At the r²SCAN+rVV10 level, C16H10CdN6S2 (space group P-1) shows an elastic tensor component C11 of 63.7 GPa, an elastic tensor component C12 of 26.7 GPa, an elastic tensor component C13 of 14.0 GPa, an elastic tensor component C22 of 22.5 GPa, an elastic tensor component C23 of 12.1 GPa and an elastic tensor component C33 of 45.9 GPa.